DFT results

r2SCAN gives Zr3Pd2Cu (P4/mmm) a real part ε_1 of the complex permittivity for 633 nm light of -10 and an ε_2 at 633 nm of 11.
r2SCAN predicts that PrCuPb (P63/mmc) has an ε_2 at 633 nm of 14.
r2SCAN predicts that Pd7AgGa2 (I4/mmm, tetragonal) has a real part ε_1 of the complex permittivity for 633 nm light of -4.9 and an ε_2 at 633 nm of 18.
r2SCAN predicts that V2CuAl (I4/mmm, tetragonal) has a real part ε_1 of the complex permittivity for 633 nm light of 16 and an ε_2 at 633 nm of 26.
r2SCAN+rVV10 gives MgIn4GeSe8 (R3m, rhombohedral) a real part ε_1 of the complex permittivity for 633 nm light of 11 and an ε_2 at 633 nm of 3.2.
r2SCAN predicts that ThMo2Si2C (P4/mmm, tetragonal) has a real part ε_1 of the complex permittivity for 633 nm light of -0.76 and an ε_2 at 633 nm of 23.
r2SCAN predicts that Sc4O3N (Pm-3m) has a real part ε_1 of the complex permittivity for 633 nm light of -8.9 and an ε_2 at 633 nm of 1.4.
r2SCAN predicts that Sc7Rh2Se2 (Imm2, orthorhombic) has a real part ε_1 of the complex permittivity for 633 nm light of -0.55 and an ε_2 at 633 nm of 12.
r2SCAN predicts that Mn7AuN2 (P4/mmm, tetragonal) has a real part ε_1 of the complex permittivity for 633 nm light of 6.2 and an ε_2 at 633 nm of 16.
r2SCAN gives Th2OsZn (P21/m, monoclinic) a real part ε_1 of the complex permittivity for 633 nm light of -3.6 and an ε_2 at 633 nm of 21.
r2SCAN gives Eu3Ta2N6 (I4/mmm, tetragonal) a real part ε_1 of the complex permittivity for 633 nm light of 8.8 and an ε_2 at 633 nm of 3.4.
r2SCAN predicts that Mg3IrIn3Ge2 (P-62m, hexagonal) has a real part ε_1 of the complex permittivity for 633 nm light of 7.2 and an ε_2 at 633 nm of 29.
r2SCAN gives PtCu5Al2 (Pbam, orthorhombic) a real part ε_1 of the complex permittivity for 633 nm light of -8.1 and an ε_2 at 633 nm of 8.6.
r2SCAN predicts that Pd5AuAl3 (P63/mcm, hexagonal) has a real part ε_1 of the complex permittivity for 633 nm light of -9.2 and an ε_2 at 633 nm of 10.
r2SCAN gives Pd6Al (R-3m, rhombohedral) a real part ε_1 of the complex permittivity for 633 nm light of -9.6 and an ε_2 at 633 nm of 18.
r2SCAN predicts that NH4AgCl3 (P-4m2, tetragonal) has a real part ε_1 of the complex permittivity for 633 nm light of -0.85 and an ε_2 at 633 nm of 1.2.
r2SCAN gives BaPt2Si (Pnma, orthorhombic) a real part ε_1 of the complex permittivity for 633 nm light of -0.55 and an ε_2 at 633 nm of 16.
r2SCAN gives Sr4Ni (Pm-3m, cubic) a real part ε_1 of the complex permittivity for 633 nm light of -8.1 and an ε_2 at 633 nm of 9.5.
r2SCAN+rVV10 predicts that La6Ga2NF (Fm-3m, cubic) has a real part ε_1 of the complex permittivity for 633 nm light of -10 and an ε_2 at 633 nm of 22.
r2SCAN predicts that Ti2Pd3Au2 (C2/m) has a real part ε_1 of the complex permittivity for 633 nm light of 6.8 and an ε_2 at 633 nm of 24.
r2SCAN predicts that Mg8Au2In (C2/m, monoclinic) has a real part ε_1 of the complex permittivity for 633 nm light of -24 and an ε_2 at 633 nm of 17.
r2SCAN+rVV10 predicts that In3Bi (P4/mmm, tetragonal) has a real part ε_1 of the complex permittivity for 633 nm light of -26 and an ε_2 at 633 nm of 17.
r2SCAN gives ordered CaIn0.75Ga0.25 (P4/mmm, tetragonal) a real part ε_1 of the complex permittivity for 633 nm light of -12 and an ε_2 at 633 nm of 11.
r2SCAN gives Y2NiAu (Amm2) a real part ε_1 of the complex permittivity for 633 nm light of -4.0 and an ε_2 at 633 nm of 17.